According to Meep, on r2SCAN+U, V6O13 (space group C2/m) (gap: HSE06, wavelength: 365, period: 100, width: 30, height: 150) has a wire-grid extinction ratio at 365 nm of 9.3 dB and a wire-grid transmittance at 365 nm of 80 %.

At the Meep, on r2SCAN+U with the gap of HSE06 level, Li3Cu2W4O16 (space group P1) shows a wire-grid extinction ratio at 365 nm of 4.0 dB and a wire-grid transmittance at 365 nm of 85 %.

According to Meep, on r2SCAN, CaIr2Si2 (space group I4/mmm) has a wire-grid extinction ratio at 365 nm of 22.8 dB and a wire-grid transmittance at 365 nm of 67 %.

According to Meep, on r2SCAN with the gap of HSE06, FeOsAs4 (space group P2/m) has a wire-grid extinction ratio at 365 nm of 30.6 dB and a wire-grid transmittance at 365 nm of 49 %.

According to Meep, on r2SCAN, TaWSi4 (space group P4/mmm) has a wire-grid extinction ratio at 365 nm of 60.1 dB and a wire-grid transmittance at 365 nm of 58 %.